At the r2SCAN+rVV10 level, the (11-20) face of TiV2 intermetallic (P-3m1) shows a work function of 4.49 eV.

According to HSE06, CsRbHgF6 (cesium rubidium mercury fluoride) (P3m1) has a sizes of the largest moments within atomic spheres (Hg) of 0.59 μB and a sizes of the largest moments within atomic spheres (F) of 0.24 μB.

At the HSE12 level, a freestanding sheet of SbSe2 (C2/m) (1L nanosheet) shows a surface electron affinity of 3.71 eV.

At the r2SCAN level, Y3Pd4Ga4 intermetallic (Immm) shows an elastic constant (C11) of 166 GPa, an elastic constant (C12) of 96.9 GPa, an elastic constant (C13) of 69.5 GPa, an elastic constant (C22) of 135 GPa, an elastic constant (C23) of 88.1 GPa and an elastic constant (C33) of 162 GPa.

According to r2SCAN, Al2SiS (I-42d) has a mean on site force constant (Al) of 147 N/m, a mean on site force constant (Si) of 198 N/m and a mean on site force constant (S) of 127 N/m.

According to r2SCAN+rVV10, Cs6At2Br3 (C2/m) has an energy above hull of 62 meV/atom, a density of 3.85 g/cm³ and a formation energy with spin-orbit coupling of -1.608 eV/atom.

According to r2SCAN, Tl2Cu(CO3)2 (P21/c) has a distance to the next valence band of its spin of 0.09 eV.

At the r2SCAN level, Nd3TaO7 (neodymium tantalum oxide) (C222_1) (300 K) shows a lattice thermal conductivity of 2.9 W/(m K), an isotopically pure lattice thermal conductivity of 2.9 W/(m K), a lattice thermal conductivity in 100 nm grains of 2.1 W/(m K), a lattice thermal diffusivity of 1.3 mm²/s, an isochoric heat capacity of 2.28 MJ/(m³ K) and a heat capacity weighted anharmonic linewidth percent of frequency of 3.2.